r2SCAN+rVV10 run on cubic RuSeS (space group P213, #198) finished: cell volume (Z = 4) = 193.8 Å³
r2SCAN run on hexagonal Al3In2F15 (space group P-6m2, #187) finished: cell volume V = 364.0 Å³, number of atoms in the cell = 20
MACE-MPA-0 (machine-learned potential) run on orthorhombic AgRb3Cs2O2Te (space group Pmm2, #25) finished: cell volume = 335.0 Å³, number of formula units Z = 1, volume per atom = 37.22 Å³
r2SCAN run on Y3Ag4AsS8 (space group R-3m) finished: cell volume (hexagonal axes) = 1003 Å³, number of atoms in the cell = 48